First-principles data

1. W5MoIr5Cu [Pm], vanadium replacing W (site 5 of 5), sublattice concentration 1/10: MS0 density of states within about 0.4 eV of the Fermi level 0.609 states/eV per atom
2. Pt5AlSn [P4/mmm], neutral Pt-on-Sn antisite, 28-atom cell: HSE06 density of states within about 0.4 eV of the Fermi level 0.447 states/eV per atom
3. Ba2FeSe [P21/m]: r2SCAN density of states within about 0.4 eV of the Fermi level 0.669 states/eV per atom, spin polarisation near the Fermi level -44.72 %, largest spin moment on one atom 2.928 μB
4. Mg3Ga13 [Amm2], v(Mg)^{0} defect (next to 10 Ga and 2 Mg), 32-atom host supercell: MS-B86bl (remark: doubtful) density of states within about 0.4 eV of the Fermi level 0.400 states/eV per atom
5. Sn7Ge9 [Cm]: PBEsol density of states within about 0.4 eV of the Fermi level 0.110 states/eV per atom
6. L21 MnFe2Al, Ni(Mn) defect, sublattice concentration 1/8: HSEsol (remark: not the ground state) density of states within about 0.4 eV of the Fermi level 0.485 states/eV per atom, spin polarisation near the Fermi level -45.16 %, net spin moment of the cell 62.21 μB, largest spin moment on one atom 2.907 μB
7. Hf2FeZn3 [R-3m]: r2SCAN density of states within about 0.4 eV of the Fermi level 0.661 states/eV per atom, largest spin moment on one atom 2.508 μB
8. Ba3Zn3Ga [P-1], Zr(Ba) defect (7-fold site), sublattice concentration 1/12: r2SCAN density of states within about 0.4 eV of the Fermi level 0.750 states/eV per atom
9. ZrNi5As [P4/mmm], Ni(Zr)^{0} defect, 28-atom host supercell: optB88-vdW density of states within about 0.4 eV of the Fermi level 0.620 states/eV per atom, spin polarisation near the Fermi level -6.73 %, net spin moment of the cell 0.430 μB, largest spin moment on one atom 0.270 μB
10. Nb6C3N [R3], Ge substituting for C (site 1 of 3), 1 in 12: PBEsol density of states within about 0.4 eV of the Fermi level 0.438 states/eV per atom
11. Sc3Nb3Rh4In6 [Amm2]: LDA density of states within about 0.4 eV of the Fermi level 0.621 states/eV per atom
12. TiNiGe [P4/nmm]: r2SCAN density of states within about 0.4 eV of the Fermi level 0.535 states/eV per atom
13. HfNi2Si2 [I4/mmm], Pd(Si) defect, 10% Pd substitution: SG4 density of states within about 0.4 eV of the Fermi level 0.609 states/eV per atom
14. AuGa4AlSb6 [P3m1]: r2SCAN density of states within about 0.4 eV of the Fermi level 0.247 states/eV per atom
15. MgTi4S8 [R-3m], Se substituting for S (4-fold site), 3.12% Se: r2SCAN+D3(BJ) density of states within about 0.4 eV of the Fermi level 0.458 states/eV per atom
16. cubic trivanadium silicide, As(Si) defect, sublattice concentration 1/8: optB86b-vdW density of states within about 0.4 eV of the Fermi level 1.243 states/eV per atom
17. InAl5P4Sb2 [P3m1]: r2SCAN density of states within about 0.4 eV of the Fermi level 0.077 states/eV per atom
18. VIr6Rh [P4/mmm], W substituting for V, 1 in 4: r2SCAN+SOC density of states within about 0.4 eV of the Fermi level 0.874 states/eV per atom
19. Fe11Co [P-6m2]: optB86b-vdW density of states within about 0.4 eV of the Fermi level 1.370 states/eV per atom
20. Nb2MnRu3 [P4/mmm]: PBEsol+SOC density of states within about 0.4 eV of the Fermi level 0.780 states/eV per atom, largest spin moment on one atom 3.517 μB, largest orbital moment on one atom, in size 0.020 μB
21. Hf3TiBi2As2 [P-3m1], P-3m1 ordered phase, 0% dissimilar pairs: HSE06 density of states within about 0.4 eV of the Fermi level 0.272 states/eV per atom
22. LaNiRhSn2 [P4/nmm]: HISS density of states within about 0.4 eV of the Fermi level 0.352 states/eV per atom
23. Nb14PtSn [Cmmm]: HSE06 density of states within about 0.4 eV of the Fermi level 0.815 states/eV per atom
24. RhAuCuZn [F-43m]: r2SCAN+D3(BJ) density of states within about 0.4 eV of the Fermi level 0.274 states/eV per atom